DFT results

(10-10)-oriented MoCo2 surface in P63/mmc, no. 194, 8.0 Å thick film by r²SCAN (remark: doubtful) => work function 4.6 eV
MoSi2(101)/6H SiC(10-10) junction by r2SCAN+rVV10 => minimum distance across the interface d_min 1.88 angstrom, potential step due to the interface dipole 0.226 eV